MACE-MPA-0+D3(BJ) (machine-learned potential) run on Cs₂GeSe₃ in C2/m, monoclinic finished: conventional cell volume = 900.3 Å³, number of atoms in the cell = 24
DFT-PBE run on germanium dioxide (GeO₂) in C2/c, monoclinic finished: cell volume (24 atoms) = 397.4 Å³, volume per atom = 16.56 Å³
DFT-r2SCAN run on SrCaAg2 in Fm-3m finished: unit cell volume = 439.4 Å³, number of atoms in the cell = 16
DFT-PBEsol run on Ge₃HfO₈ in C2/m, monoclinic finished: cell volume V (Z = 2) = 243.5 Å³
r2SCAN+rVV10 run on SnScSe₃ in R3̄, rhombohedral finished: unit cell volume (hexagonal axes, 30 atoms) = 790.2 Å³
DFT-r2SCAN run on NbHfB₄ in P6/mmm, hexagonal finished: unit-cell volume (6 atoms) = 57.30 Å³, volume per atom = 9.550 Å³
r2SCAN+U run on Ni₂K₂Si₂O₇ in P3̄1m, trigonal finished: volume of the conventional unit cell (13 atoms) = 145.5 Å³, volume per atom = 11.19 Å³
r2SCAN+U run on IrTiMnO₆ in P4₂nm, tetragonal finished: volume of the unit cell (Z = 2) = 183.4 Å³, volume per atom = 10.19 Å³